Simulation summary

the study of adsorption in BEEF-vdW (on RPBE's structures) gives the (110) surface of Pd17In4Se4 (I4/m) a spread of the adsorption energy of O over BEEF-vdW's ensemble of 0.20 eV, a spread of the adsorption energy of OOH over BEEF-vdW's ensemble of 0.36 eV and a spread of the adsorption energy of O less that of OOH over BEEF-vdW's ensemble of 0.19 eV.